Crystal  Symmetry  Theory  Result
Nb2SSe2Te  P3m1  vdW-DF-C09  cell volume 134.2 Å³; number of formula units Z 1
trigonal Cu₂Al₃  #164  vdW-DF-cx  unit cell volume 74.57 Å³; number of formula units Z 1
rhombohedral ScAlO₃ (scandium aluminate)  #155  PBE  conventional cell volume (hexagonal axes, Z = 6) 310.1 Å³
monoclinic Co₃Fe  #12  EAM (force field)  cell volume 89.71 Å³; number of formula units Z 2
monoclinic In₂C₃  #12  optPBE-vdW  conventional cell volume 165.7 Å³; number of formula units Z 2
tetragonal SrMn₄O₈  #87  r2SCAN+U  unit cell volume 278.2 Å³; number of atoms in the cell 26
tetragonal RbInS₂  #140  PBEsol  unit cell volume (16 atoms) 426.4 Å³; volume per atom 26.65 Å³
Au2PdZn  P4/mmm  LDA  unit cell volume 60.20 Å³; number of atoms in the cell 4; volume per atom 15.05 Å³
Nb2W2Se5Te3  Pm  r2SCAN+D3(BJ)  unit cell volume 278.3 Å³; number of formula units Z 1
SrIn  Cmcm  r²SCAN  unit cell volume (Z = 4) 283.3 Å³; volume per atom 35.41 Å³
monoclinic NaHS (sodium hydrosulfide)  #11  r²SCAN  unit cell volume (6 atoms) 101.9 Å³
monoclinic CoNi₂Cu₃Sn₂  #6  r²SCAN  conventional cell volume (8 atoms) 104.9 Å³
hexagonal Ag₂LaZn₃  #191  PET-OMat-S (machine-learned potential)  unit-cell volume (Z = 1) 118.5 Å³
MgTiPd14  P4/mmm  r²SCAN  unit cell volume 239.0 Å³; number of atoms in the cell 16
orthorhombic FePd₂PtNi₄  #47  EAM (force field)  volume of the unit cell (Z = 1) 99.44 Å³
orthorhombic InAlBP₃  #31  r²SCAN  unit cell volume 224.6 Å³; number of atoms in the cell 12